First-principles data

Ag4O8Pd3Zn (C2/m)
functional: r2SCAN
B: 130 GPa

La2Al4O9 (Pbam)
functional: r2SCAN
B: 136 GPa

Sb4Se3Te3 (Cm)
functional: r²SCAN+rVV10
B: 28.1 GPa

B3NbNi (Cmcm)
functional: r2SCAN
B: 280 GPa